Simulation summary

ZnCd5Se3TeS2 (space group No. 6) by PBEsol => unit cell volume (12 atoms) 322.2 Å³, volume per atom 26.85 Å³
Ti2V2O9 (space group R-3m) by r2SCAN => unit cell volume (hexagonal axes) 762.1 Å³, number of atoms in the cell 39
AlBN2 (space group R3m) by PBE => unit cell volume (hexagonal axes) 100.1 Å³, number of atoms in the cell 12, volume per atom 8.338 Å³
NiCuZnAl (space group No. 216) by mBEEF => cell volume V 192.9 Å³, number of formula units Z 4
Cu2InAlO4 (space group Pnnm) by MACE-MPA-0+D3(BJ) (machine-learned potential) => volume of the conventional unit cell (16 atoms) 191.6 Å³, volume per atom 11.98 Å³
Ca3C3O (space group No. 123) by r2SCAN => unit cell volume (7 atoms) 101.9 Å³, volume per atom 14.55 Å³
ThCu2 (space group P6/mmm) by PET-MAD-S 1.6 (machine-learned potential) => cell volume V (Z = 1) 59.02 Å³
CsAgCdSe2 (space group No. 67) by r2SCAN => cell volume V (Z = 4) 629.6 Å³, volume per atom 31.48 Å³
MgHg4O5 (space group I-4) by PBEsol => cell volume V 324.0 Å³, number of formula units Z 2, volume per atom 16.20 Å³
PdCu2Bi (space group Fm-3m) by r2SCAN+rVV10 => unit cell volume (Z = 4) 255.4 Å³
RbTl3Te4 (space group No. 12) by PBEsol => unit cell volume 1055 Å³, number of atoms in the cell 32
Ta4C3SCl (space group No. 160) by PBEsol => cell volume V (hexagonal axes, 27 atoms) 369.1 Å³
BaAl2Ti2O8 (space group No. 147) by SevenNet-l3i5 (machine-learned potential) => cell volume (13 atoms) 219.9 Å³
Nb4TiCN4 (space group No. 160) by PBE => unit cell volume (hexagonal axes, Z = 3) 320.6 Å³
HoCoSn (space group Pnma) by r2SCAN => unit-cell volume 247.4 Å³, number of atoms in the cell 12, volume per atom 20.62 Å³
Sc3WO7 (space group No. 20) by r2SCAN+U => unit-cell volume (44 atoms) 502.9 Å³, volume per atom 11.43 Å³